DFT results

- monoclinic Ag3MnO8Pd3 (#12): r2SCAN magnetisation 0.23 T
- tetragonal PrSF (001)/tetragonal Ba4Sb2O (001): r2SCAN+rVV10 work of separation 0.44 J/m², shortest distance across 3.06 Å, interface dipole 0.53 eV
- orthorhombic Ga5Sc5Zn2 (#71): r2SCAN permittivity at 633 nm (ε1) 0.19, permittivity at 633 nm (ε2) 23
- LiMnBr3 (P21/m): r2SCAN + spin-orbit coupling magnetic anisotropy constant 0.13 MJ/m³, magnetic anisotropy energy 0.10 meV per magnetic atom
- Li4Sn2Se3STe2 (P1): HSE06 calculated band gap 2.46 eV
- tetragonal Al2CuIr2NiTi2 (#115): MS-PBEl volume 13.7 Å³ per atom
- monoclinic CdCu2GeS2Te2 (#5), Te monovacancy (V_Te), in the growth environment that most promotes this defect: r2SCAN with HSE06 band edges (remark: further charges may be stable) formation energy with Fermi level at valence band top (charge 0) 1.47 eV
- Na2InCrF8 (Cmmm): r2SCAN+U shifted to the HSE06 gap refractive index at long wavelengths 1.44, electronic permittivity 2.08, refractive index at 589 nm 1.45, birefringence at long wavelengths 0.051, birefringence at 589 nm 0.054, Abbe number 73
- rhombohedral O12Tl6W (#148): r2SCAN lattice constant a 9.783 Å, lattice constant c 9.416 Å, density 10.23 g/cm³, mean distance to the nearest neighbour 2.056 Å, shortest distance from O to its first shell of neighbours 1.933 Å, longest distance from O to its first shell of neighbours 2.414 Å
- orthorhombic B6IrMg2 (#55): r2SCAN interband ε2 (0.5 eV) 0.98, interband ε2 (0.75 eV) 2.2, interband ε2 (1 eV) 2.6, interband ε2 (1.25 eV) 4.2, interband ε2 (1.5 eV) 7.0, interband ε2 (2 eV) 9.0
- ZnTe (F-43m), H on Te's site: r2SCAN+rVV10 with HSE06 band edges unpaired electrons (charge +1) 0.00, unpaired electrons (charge -1) 0.00, unpaired electrons (charge -2) 1, unpaired electrons (charge -3) 0.00
- NaLiNbBr6 (P-31c): r2SCAN+rVV10 mean Bader basin volume (Na) 9.6 Å³, mean Bader basin volume (Li) 3.8 Å³, mean Bader basin volume (Nb) 13.3 Å³, mean Bader basin volume (Br) 36.8 Å³
- orthorhombic Ba2H3LuO2 (#66): r2SCAN calculated least direct gap 3.66 eV
- orthorhombic NbO5V (#31), (001) plane strained biaxially by +2.4%: PBEsol calculated smallest direct gap 2.068 eV
- rock-salt PbSe, O incorporated on the Se sublattice (O_Se), in the growth environment that most promotes this defect: r2SCAN+rVV10 with HSE06 band edges formation energy with Fermi level at valence band top (charge 0) 0.75 eV
- monoclinic NpPu2Rb3S6 (#12), 237Np Mössbauer spectroscopy: r2SCAN+rVV10 isomer shift against NpAl2 (Np) 21 mm/s
- β-BiCsS2 (#14): r2SCAN+rVV10 formation energy -0.91 eV per atom
- tetragonal NiO2Rb2 (#139): r2SCAN+U energy above hull 0.0 meV/atom, density 3.85 g/cm³
- KMgP (P4/nmm), (001) surface, ending in K over P, from the bulk band edges: HSE06 surface electron affinity -0.26 eV
- cubic F6GaK2Li (#225): r2SCAN + spin-orbit coupling valence split off energy 0.033 eV, valence spin splitting 0.00 meV, valence spin splitting coefficient α 0.00 eV Å, conduction spin splitting 0.00 meV, conduction spin splitting coefficient α 0.00 eV Å
- orthorhombic B4Nb (#71), in the CrB4 lattice: HSE06 lowest optical phonon at the zone centre (negative if imaginary) 431.9 cm⁻¹
- gamma′-NNi4: r2SCAN magnetic moment 0.17 μB per atom
- YAsO4 (P21/c): r2SCAN formation energy -2.57 eV per atom
- tetragonal Al2AuPt2 (#127): r2SCAN calculated band gap with spin-orbit coupling 0.00 eV